Simulation summary

With WC, we obtain for Cu3Si4O12 (space group Im-3, no. 204) (remark: another spin order may be lower) a net moment per formula unit of 1.00 μB.
With r²SCAN, we obtain for Re3Pt12Co (space group P4/mmm, no. 123) (remark: another spin order may be lower) a total moment μ_tot of 7.80 μB per formula unit.
With HSE, we obtain for Na2ZnF4 (space group Pbam, no. 55) a net magnetic moment per f.u. of 0.00 μB.
With r²SCAN, we obtain for MgRh2Te4 (space group C2/m, no. 12) a total magnetic moment of 0.00 μB/formula unit.